Computed values

According to r2SCAN+U, the (001) face of Co3(BO3)2 (space group Pnnm, orthorhombic) (Co termination above 2 O) has a height of occupied surface states above the valence-band maximum (VBM) of 0.14 eV, an energy separation of unfilled surface states below the conduction-band bottom of 0.33 eV and an isotropic surface stress f (tensile positive) of -0.7 N/m. According to r2SCAN+rVV10, B2 TbZn(111) deposited on fcc Cu(111) has an ideal work of separation of 2.90 J/m², a shortest interatomic distance across the interface of 2.45 Å and a work function of TbZn minus that of Cu of -1.12 eV. At the r2SCAN+rVV10 level, amorphous Hf52Al48 oxide (remark: a learned potential made the glass; this method failed its lab check; its conductivities tend to be low) shows an Allen-Feldman thermal conductivity at 600 K of 1.11 W/(m K). According to hybrid DFT (HSE06), ZrH2Se (space group R3m, rhombohedral) has a calculated smallest valence-to-conduction band separation at the same k-point of 1.10 eV and a calculated band gap including spin-orbit coupling of 0.87 eV. At the hybrid DFT (HSE06) level, BaNpF6 (space group Fm-3m) shows a calculated band gap of 4.26 eV. According to DFT (r2SCAN), the (102) surface of NbAu (space group P4/nmm) has an E_vac − E_F of 4.35 eV. At the r2SCAN+rVV10 level, HgIn2Se2 (space group P-3m1, trigonal) shows a formation enthalpy of -0.48 eV per atom. According to r2SCAN+rVV10, NaHoSe2 (space group R-3m) (at 300 K) has a heat-carrier mean free path (median) of 19 nm, a median velocity of the phonons responsible for heat conduction of 1.7 km s⁻¹ and a median τ of heat-carrying phonons of 12 ps. At the PBEsol+DMFT level, Fe3Al2Si3 (space group P-1, triclinic) shows a long-time d-shell moment in the paramagnet (maximum over sites) of 0.050 Bohr magnetons and a largest instantaneous d-shell moment m_inst of 1.591 Bohr magnetons. According to r2SCAN+rVV10 with HSE06 band edges, palmierite-type Ba3V2O8(0001) covered by hexagonal InGaO3(0001) has a valence band offset ΔE_v (positive if lower in Ba3V2O8) of -2.95 eV and a conduction band offset ΔE_c (positive if lower in Ba3V2O8) of -4.99 eV. At the r2SCAN shifted to the HSE06 gap level, KNaCd3O4 (space group Cm) shows a calculated absorption onset energy minus bandgap of 0.03 eV, an energy at which direct absorption first reaches 10 per micrometre of 2.40 eV, an absorption coefficient at 589 nm from direct transitions of 6.4 per μm and an ideal solar conversion efficiency of a 0.5 micron thick PV cell without phonon-assisted absorption of 26.9 %. According to HSE06+SOC, electron transport in LaZnPO (space group P4/nmm, tetragonal) has a Seebeck coefficient at 900 K and a carrier concentration of 1e+18 cm⁻³ of -501 μV/K, a Seebeck coefficient at 900 K and a carrier concentration of 1e+19 cm⁻³ of -306 μV/K and a Seebeck coefficient at 900 K and a carrier concentration of 1e+20 cm⁻³ of -139 μV/K. According to r2SCAN+D4, Au2TeO6 (space group P2_1/c, monoclinic) has a formation enthalpy of -0.40 eV per atom. At the r2SCAN+rVV10 level, BaCeAgSeS2 (space group Cmcm) shows a distance between the nearest silver and sulfur atoms of 2.52 Å, a distance between the nearest silver and selenium atoms of 2.65 Å, a distance between the nearest cerium and sulfur atoms of 2.90 Å and a distance between the nearest barium and selenium atoms of 3.20 Å. According to DFT (r2SCAN), NaMoO3 (space group Pm-3m) has a formation enthalpy of -2.19 eV per atom. According to OFR2, MnAgF6 (space group R-3) (on the lattice of ReAgF6) has a net magnetization of 0.25 μB per atom. At the DFT (r2SCAN) level, HfIr2Pt (space group P4/mmm, tetragonal) shows an average Hf Bader charge of 1.93 e, an average Ir Bader charge of -0.61 e and an average Pt Bader charge of -0.71 e. At the DFT (r2SCAN) level, LiAl5S8 (space group Pmma, orthorhombic) shows a shear modulus of elasticity of 44 GPa and a modulus of elasticity of 112 GPa. At the r2SCAN and HSE06 level, ZrCuSiAs-type LaMnAsO shows a highest longitudinal-optic (LO) polar mode frequency of 531 cm^-1. According to hybrid DFT (HSE06), PuS2 (space group P4/nmm, tetragonal) has a calculated band gap of 0.00 eV. At the MPB, on r2SCAN with the gap of HSE06 level, MgCdZn2Te4 (space group I-4, tetragonal) shows a short-wavelength limit of anomalous group-velocity dispersion in a waveguide of 832 nm. According to DFT (r2SCAN), Ba2GeSi3O10 (space group P21) has a distance between the nearest silicon and oxygen atoms of 1.58 Å, a distance between the nearest germanium and oxygen atoms of 1.69 Å and a distance between the nearest barium and oxygen atoms of 2.70 Å. According to Boltzmann equation in r2SCAN, Pb2Ga2S5 (space group Pna2_1, orthorhombic) has a fraction of the phonon thermal conductivity carried by interband tunneling at 300 K (r2SCAN BTE) of 18.04 %, a κ_L,max/κ_L,min (r2SCAN, 300 K) of 1.45, a minimum over directions of the r2SCAN lattice thermal conductivity (LTC) at 300 K of 0.74 W/(m K), a mean phonon Γ/ω (r2SCAN, 300 K) of 2.9 % and a directionally averaged lattice thermal conductivity κ_L at 300 K from the r2SCAN phonon BTE of 0.93 W/(m K). At the DFT (r2SCAN) level, SrPtGe (space group P2_13, cubic) shows an Im ε_inter at ħω = 3 eV of 12 and an Im ε_inter at ħω = 5 eV of 4.7.